Calculated properties

Eu2NO3P (space group C2/m) by DFT-PBEsol => PBEsol band gap excluding f states (at the Hubbard-I valence) 3.8 eV
europium tantalum tungsten oxide EuTaWO6 (space group P4mm) by DFT-PBEsol => PBEsol band gap excluding f states (at the Hubbard-I valence) 0.0 eV
samarium aluminum germanide SmAl2Ge2 (space group P-3m1) by DFT-PBEsol => PBEsol band gap excluding f states (at the Hubbard-I valence) 0.0 eV
europium indium nitride Eu2InN (space group Cmcm) by DFT-PBEsol => PBEsol band gap excluding f states (at the Hubbard-I valence) 0.0 eV